We ran rigid-ion Morse (force field) on Ba2SiGeO6 (space group P21) and found that its unit cell volume is 341.4 Å³ and its number of atoms in the cell is 20. When beta-ZrSi (space group Cmcm) is calculated with DFT (r2SCAN), the unit cell volume is 141.0 Å³, the number of atoms in the cell is 8 and the volume per atom is 17.62 Å³. When NiAs-type SnPt (space group P63/mmc) is calculated with revPBE+D3, the unit cell volume is 79.64 Å³, the number of atoms in the cell is 4 and the volume per atom is 19.91 Å³. We ran DFT (PBEsol) on LiNi2Si (space group Fm-3m) and found that its unit cell volume (Z = 4) is 164.7 Å³. We ran DFT (r2SCAN) on Heusler Co2HfSn (space group Fm-3m) and found that its unit cell volume is 240.2 Å³ and its number of formula units Z is 4. When Ti4CoHg3 (space group P4/mmm) is calculated with hybrid DFT (HSE06), the volume of the conventional unit cell is 139.5 Å³ and the number of formula units Z is 1. When Pd2NiFe9 (space group P4/mmm) is calculated with DFT (PBEsol), the unit cell volume is 144.8 Å³, the number of formula units Z is 1 and the volume per atom is 12.07 Å³. We ran DFT (r2SCAN) on AlTaHfC (space group P63mc) and found that its unit cell volume is 122.1 Å³ and its number of atoms in the cell is 8. We ran DFT (LDA) on graphite (C) (space group P63/mmc) and found that its volume of the conventional unit cell (4 atoms) is 34.37 Å³. When Zn6Ag5Au (space group Cmmm) is calculated with DFT (r2SCAN), the cell volume (24 atoms) is 372.3 Å³ and the volume per atom is 15.51 Å³. When Mg3N2 (space group R-3c) is calculated with PET-MAD-S 1.6+D3(BJ) (machine-learned potential), the unit-cell volume (hexagonal axes, 30 atoms) is 353.4 Å³. When ordered Ga0.875Al0.125S (space group P3m1) is calculated with HSE06+D3(BJ), the volume of the unit cell is 333.4 Å³ and the number of atoms in the cell is 16. When CuNiBa6 (space group P-31c) is calculated with DFT (r2SCAN), the volume of the conventional unit cell is 806.6 Å³ and the number of formula units Z is 2. We ran DFT (r2SCAN) on AcPdGa3 (space group Cmcm) and found that its unit-cell volume is 416.0 Å³ and its number of formula units Z is 4. We ran r2SCAN+D4 on Hg2SiO4 (space group Fddd) and found that its unit-cell volume (Z = 8) is 783.4 Å³. We ran DFT (r2SCAN) on Ba3Lu2In2O9 (space group R3) and found that its conventional cell volume (hexagonal axes) is 755.0 Å³ and its number of formula units Z is 3.